DFT results

Compound; Space group; System; Theory; Result
Ti2ZnAl3; P63/mmc, no. 194; -; r²SCAN; volume 15.5 Å^3/atom
Ga4Al3As7; P1; -; HSE06@PBE; computed min. direct gap 1.800 eV
TeS2O8; C2/m, no. 12; -; r2SCAN+rVV10; average electron effective mass 1.00 m₀
Sc3Pb; I4/mmm, no. 139; -; r²SCAN; heat of formation -0.34 eV atom⁻¹
MgZn3Sb3; R-3, no. 148; -; r2SCAN+rVV10; "elongation of the crystal's equilibrium form 1; flatness of the minimum-surface-energy crystal shape 1.19; proportion of the equilibrium particle surface occupied by the dominant facet type 36 %; Wulff-averaged surface energy 0.574 J m-2; formation energy at a particle size of 5 nm 0.000 eV atom⁻¹; Wulff shape sphericity Ψ 0.94"
Ta2Co; I4/mcm, no. 140; under biaxial strain of +1% in the (110) plane; PET-OMAD-S (machine-learned potential); lowest optical phonon frequency at Γ (imaginary shown as negative) 95.12 cm^-1
Nb5N6; P63/mcm, no. 193; -; r²SCAN; "ρ(300 K) for 8 nm × 8 nm wire (r2SCAN, SOC-corrected where applicable) 154.5 μΩ·cm; Drude relaxation time at 300 K (r2SCAN, with any spin-orbit correction) 3.9 fs; electrical resistivity due to phonon scattering at 77 K in the Ziman approximation, using r2SCAN with any correction for spin-orbit interaction 17.59 μΩ·cm; plasma frequency ωp (r²SCAN, with any spin-orbit correction) 2.82 eV; d ln ρe-ph/dT at T = 300 K (r2SCAN, SOC-corrected where applicable) 0.416 % per K; maximum-to-minimum directional resistivity ratio 1.16"
Sr6Pd2Pt; Pnnm, no. 58; -; r²SCAN; density of states at the Fermi energy 0.40 per eV per atom